DFT results

| Compound | Space group | Functional | Result |
|---|---|---|---|
| cadmium zinc sulfide (Cd3ZnS4) | R-3m, no. 166 | r2SCAN meta-GGA | cell volume (hexagonal axes, 24 atoms) 463.0 Å³ |
| Ba-Sr-Zn compound BaSrZn | F-43m, no. 216 | DFT (PBEsol) | cell volume (12 atoms) 484.2 Å³; volume per atom 40.35 Å³ |
| Sc3SiTe2 | C2/m, no. 12 | r2SCAN meta-GGA | cell volume (Z = 4) 574.3 Å³ |
| tin copper oxide (SnCuO2) | P4mm, no. 99 | optB86b-vdW+U | cell volume (Z = 1) 61.92 Å³; volume per atom 15.48 Å³ |
| thallium cerium magnesium bromide (TlCeMgBr6) | P-31c, no. 163 | r2SCAN+U | cell volume 655.0 Å³; number of formula units Z 2; volume per atom 36.39 Å³ |
| SrLi2SiTe4 | I222, no. 23 | HSE06 hybrid DFT | cell volume (Z = 2) 480.0 Å³; volume per atom 30.00 Å³ |
| lithium zinc gallium selenide (LiZn2GaSe4) | I-42m, no. 121 | MACE-MPA-0 (machine-learned potential) | cell volume 380.7 Å³; number of formula units Z 2 |
| U5BC2 | R-3m, no. 166 | r2SCAN meta-GGA | cell volume (hexagonal axes) 735.8 Å³; number of atoms in the cell 48 |